First-principles data

Task: estimate the r²SCAN result for rhombohedral LiSnSb in R3m, no. 160.
Answer: magnetic moment per formula unit 0.00 μB

Q: What does HSE06 give for tetragonal La2FeAlO6 in I4/m, no. 87 (remark: not the ground state; doubtful: two programs disagree under PBEsol)?
A: The magnetic moment per formula unit is 5.0 μB.

Q: What does LAK give for Fr2MnI4Cl2 in I4/mmm (remark: another spin order may be lower)?
A: The magnetic moment per formula unit is 3.08 μB.

Q: What does r²SCAN give for hexagonal Mg9In in P-6m2, no. 187?
A: The magnetic moment per formula unit is 0.00 μB.